compound	space group	functional	hyperbolic spectral bandwidth Δ(ħω) [eV]	mean ε2 over 800–2500 nm (interband only, no Drude term)
Mg5Ag	P4/mmm	r²SCAN	0.00	56
BaPd2Si	Pnma	r²SCAN	0.00	23
DyNiIn2	Cmcm	r²SCAN	0.00	29
SrPt2AlSn	P21/m	r²SCAN	0.00	36
YBiS	P4/nmm	r2SCAN+rVV10	1.54	1.8
BaPd6In6	Immm	r²SCAN	0.00	42
Hf2RhGa2	C2/m	r²SCAN	0.00	42
MgZnIn2	R-3m	r²SCAN	0.00	57